orthorhombic ZrTi2Cu (Cmcm, no. 63) | DFT (r2SCAN) | cell volume V (16 atoms): 278.9 Å³
triclinic In2PO5 (P-1, no. 2) | SevenNet-l3i5+D3(BJ) (machine-learned potential) | cell volume V (Z = 2): 204.0 Å³